First-principles data

We ran r2SCAN+rVV10 on Cr2Se3S [Pm] and found that its density ρ is 5.27 g/cm^3, its formation energy with respect to competing phases is 76 meV per atom, its cohesive energy (E_coh) is 3.78 eV atom⁻¹ and its Fermi-level density of states is 0.50 per eV per atom. When C8H12O4S [P2_1] is calculated with r2SCAN+rVV10 shifted to the HSE06 gap, the static refractive index n(0) is 1.63, the ion-clamped dielectric constant is 2.67, the 589 nm refractive index is 1.65, the optical anisotropy Δn in the long-wavelength limit is 0.094, the double refraction for 589 nm light is 0.099 and the reciprocal dispersive power is 58. When C13H13IO4S [P-1] is calculated with r2SCAN+rVV10, the occupation n_2p per C atom is 2.7, the band center ε_2p − E_VBM of occupied C states is -5.17 eV, the occupation n_1s per H atom is 0.7, the band center ε_1s − E_VBM of occupied H states is -5.63 eV, the occupation n_2p per O atom is 4.5 and the band center ε_2p − E_VBM of occupied O states is -4.24 eV. When Ge on Si's site next to interstitial H in diamond cubic Si [Fd-3m] is calculated with r2SCAN, the (+/-) level relative to the valence band maximum is 0.49 eV. When Ni4Zn6Si2H [Fd-3m] is calculated with r2SCAN, the density ρ is 7.43 g/cm^3, the cohesive energy (E_coh) is 3.23 eV atom⁻¹ and the Fermi-level density of states is 0.251 per eV per atom. When CrZn7 [Fm-3m] is calculated with r2SCAN, the modulus of rigidity is 43.0 GPa, the Young's modulus E is 111 GPa, the Poisson's ratio is 0.30, the density ρ is 7.48 g/cm^3, the bulk modulus is 90.9 GPa and the AU is 0.24. When NaHg(SO4)F [C2/c] is calculated with r2SCAN, the effective mass of electrons is 0.69 m₀. We ran r2SCAN on ScZr2NbZn8 [R3m] and found that its net magnetization is 0.00 μB per atom.